| formula | space group | system | method | result |
|---|---|---|---|---|
| In3Rh2Ca2 | C2/m, No. 12 | - | r²SCAN | bare intraband plasma frequency ħω_p 3.65 eV; smallest principal value of unscreened ħω_p 2.82 eV; lowest-energy plasmon 11.95 eV; quasi-static Q_LSPR (−ε1/ε2) at 633 nm 0.12; solar absorptance of an opaque sample 42 %; visible transmittance T_vis at a film thickness of 10 nm 32 % |
| Rh5Ge2As | Pbam | - | r²SCAN | plasma frequency 2.25 eV; RMS Fermi velocity 2.50 ×10⁵ m/s; product of electrical resistivity ρ and carrier mean free path λ 29.0 ×10⁻¹⁶ Ω m²; min. plasma freq. 2.05 eV; maximum plasma frequency 2.52 eV; best-axis ρλ 22.5 ×10⁻¹⁶ Ω m² |
| Cd2SeO3F2 | Pnma, No. 62 | - | r²SCAN | m*_DOS (electrons) 1.4 m_e; effective conduction band density of states (300 K) 4.1e+19 per cm³; splitting between the lowest and second-lowest conduction bands 0.33 eV; mh* 4.9 m_e; mh* (DOS) 9.0 m_e; effective density of states in the valence band at 300 K 6.8e+20 per cm³ |
| In2Mg3Se6 | R3, No. 146 | hole carriers | HSE06 with spin–orbit coupling | 900 K Seebeck coefficient when doped to 1e+18 carriers per cubic centimeter 692 μV K⁻¹; 900 K Seebeck coefficient when doped to 1e+19 carriers per cubic centimeter 494 μV K⁻¹; 900 K Seebeck coefficient when doped to 1e+20 carriers per cubic centimeter 298 μV K⁻¹; 900 K Seebeck coefficient when doped to 1e+21 carriers per cubic centimeter 119 μV K⁻¹ |
| GaPd2LaGe | P4/nmm, No. 129 | - | r²SCAN | Im ε_inter at ħω = 3 eV 6.6; Im ε_inter at ħω = 5 eV 7.4 |
| Pt2CuS4 | P2/m, No. 10 | hole carriers | HSE06 with spin–orbit coupling | 600 K Seebeck coefficient when doped to 1e+18 carriers per cubic centimeter 699 μV K⁻¹; 600 K Seebeck coefficient when doped to 1e+19 carriers per cubic centimeter 501 μV K⁻¹; 600 K Seebeck coefficient when doped to 1e+20 carriers per cubic centimeter 306 μV K⁻¹; 600 K Seebeck coefficient when doped to 1e+21 carriers per cubic centimeter 111 μV K⁻¹ |
| InCo2Ti3 | P4/mmm, No. 123 | - | r²SCAN | Im ε_inter at ħω = 0.5 eV 104; Im ε_inter at ħω = 0.75 eV 62; Im ε_inter at ħω = 1 eV 29; Im ε_inter at ħω = 1.25 eV 19; Im ε_inter at ħω = 1.5 eV 18; Im ε_inter at ħω = 2 eV 19 |
| CdNaSb | Pnma, No. 62 | hole carriers | HSE06 with spin–orbit coupling | (S²σ/τ)_max at T = 300 K 4.3 ×10¹⁰ W/(m K² s); (S²σ/τ)_max at T = 600 K 13 ×10¹⁰ W/(m K² s); (S²σ/τ)_max at T = 900 K 23 ×10¹⁰ W/(m K² s) |
| Rb3AsO4 | Pnma | - | r²SCAN | heat capacity per unit mass at constant volume and 298 K 0.419 J/g·K |
| C3H6N4O3 | C2/c | - | r2SCAN+rVV10 | b-axis hole effective mass 6.9 m_e; valence-band hole effective mass at an angle of 2° to a 12 m_e |
| RuY2Si | P2_1/m, No. 11 | - | r²SCAN | bare intraband plasma frequency ħω_p 2.74 eV; smallest principal value of unscreened ħω_p 2.03 eV; lowest-energy plasmon 15.12 eV; quasi-static Q_LSPR (−ε1/ε2) at 633 nm 0.24; solar absorptance of an opaque sample 42 %; visible transmittance T_vis at a film thickness of 10 nm 29 % |
| ScPtZn4 | P6/mmm | - | r²SCAN | Sc-3d N(EF) per eV per Sc atom 1.17; Pt-5d N(EF) per eV per Pt atom 0.22; Zn-3d N(EF) per eV per Zn atom 0.012 |
| Pd3Se2 | C2/c, No. 15 | - | r²SCAN | CIE 1976 lightness 79; CIELAB a* 3; b* value 2; C* 4 |
| Al3Rh2Mn | P4/mmm, No. 123 | - | r²SCAN | bulk elastic modulus 156 GPa |
| AlLaRaO4 | P2_12_12_1, No. 19 | - | r²SCAN | principal EFG component Vzz at the Al site -1.43 ×10²¹ V/m²; aluminum electric field gradient (EFG) asymmetry parameter 0.97; Al NQCC (absolute value) 5.07 MHz; highest NQR transition frequency for Al 1.35 MHz |
| GdNaFr2Br6 | Fm-3m, No. 225 | - | r2SCAN+rVV10 | Js 0.23 T |